DFT results

| formula | symmetry | method | result |
|---|---|---|---|
| LiTbSe2 (lithium terbium selenide) | No. 166 | r²SCAN | cell volume (hexagonal axes, Z = 3) 279.7 Å³ |
| Cu3GaN (copper gallium nitride) | No. 221 | r²SCAN | cell volume (5 atoms) 61.27 Å³ |
| HfTaSe4 | C2/m | PBE+D3(BJ) | cell volume (12 atoms) 268.8 Å³; volume per atom 22.40 Å³ |
| Zr-Pb compound Zr5Pb3 | No. 193 | revPBE+D3 | cell volume (Z = 2) 362.2 Å³; volume per atom 22.64 Å³ |
| Ta-Nb-Pt-Al compound TaNbPt4Al6 | No. 139 | r2SCAN+rVV10 | cell volume 362.9 Å³; number of formula units Z 2 |
| BaAu2 | P6/mmm | MACE-MPA-0 (machine-learned potential) | cell volume 88.69 Å³; number of formula units Z 1 |
| Hg4STe3 | Cm | GGA-PBEsol | cell volume 513.7 Å³; number of formula units Z 2 |
| Ta-V-W compound TaV2W3 | No. 38 | HSE | cell volume (Z = 2) 182.8 Å³; volume per atom 15.23 Å³ |
| Ta-Ir compound TaIr5 | No. 12 | BLYP | cell volume 187.7 Å³; number of formula units Z 2 |
| MoTiS2Te2 | No. 187 | PBE+D3(BJ) | cell volume 124.4 Å³; number of atoms in the cell 6 |
| ScInN2 (scandium indium nitride) | No. 123 | r²SCAN | cell volume 48.19 Å³; number of formula units Z 1 |
| W2NbGeSi5 | No. 107 | r²SCAN | cell volume 252.7 Å³; number of formula units Z 2; volume per atom 14.04 Å³ |
| KSrCuMoO6 | F-43m | r²SCAN | cell volume 472.0 Å³; number of atoms in the cell 40 |
| La4Sn2O (lanthanum tin oxide) | No. 139 | r2SCAN+D3(BJ)-ATM | cell volume 413.9 Å³; number of formula units Z 2 |
| CsCl-type ZnLu | - | CHGNet 0.3.0 (machine-learned potential) | cell volume 42.94 Å³; number of formula units Z 1 |
| In5HfN6 | C2/m | PET-OMat-S (machine-learned potential) | cell volume (Z = 2) 317.6 Å³ |
| alpha-GaO(OH) | Pnma | r2SCAN+D4 | cell volume (16 atoms) 129.8 Å³; volume per atom 8.110 Å³ |
| FeO2H | No. 160 | r²SCAN | cell volume (hexagonal axes, Z = 3) 112.4 Å³; volume per atom 9.370 Å³ |
| Zn2PI | No. 156 | PET-OMAD-S (machine-learned potential) | cell volume (4 atoms) 100.2 Å³; volume per atom 25.06 Å³ |
| rock-salt ScS | Fm-3m | PET-OMat-S (machine-learned potential) | cell volume (8 atoms) 142.4 Å³; volume per atom 17.80 Å³ |
| CsLaTi2Te6 (cesium lanthanum titanium telluride) | No. 187 | SevenNet-l3i5 (machine-learned potential) | cell volume 306.9 Å³; number of formula units Z 1 |
| Ruddlesden–Popper Sr3V2O7 | I4/mmm | r²SCAN | cell volume (Z = 2) 298.8 Å³ |
| HfTiSe4 (hafnium titanium selenide) | No. 12 | rVV10 | cell volume 290.1 Å³; number of formula units Z 2 |
| LiCu10Ta4Ni2S16 | P-4m2 | r2SCAN+rVV10 | cell volume 643.2 Å³; number of formula units Z 1 |
| GaAlNi4TiSc | No. 44 | SevenNet-0 (machine-learned potential) | cell volume (Z = 4) 447.5 Å³ |
| GaIn2P2As | No. 156 | MACE-MPA-0 (machine-learned potential) | cell volume 154.4 Å³; number of atoms in the cell 6 |
| Pd2SnTe (palladium tin telluride) | No. 187 | r2SCAN+rVV10 | cell volume (4 atoms) 82.48 Å³ |
| Cs2MgCl4 (cesium magnesium chloride) | No. 139 | r²SCAN | cell volume 439.3 Å³; number of formula units Z 2 |
| Tl3BO3 | P63/m | r²SCAN | cell volume 281.0 Å³; number of formula units Z 2 |
| In4NP2Sb | No. 6 | r²SCAN | cell volume 199.8 Å³; number of formula units Z 1 |
| NdScSi (neodymium scandium silicide) | No. 139 | r²SCAN | cell volume 293.9 Å³; number of atoms in the cell 12; volume per atom 24.49 Å³ |
| Li2MgNi3O8 | P4332 | r²SCAN | cell volume (56 atoms) 519.7 Å³; volume per atom 9.280 Å³ |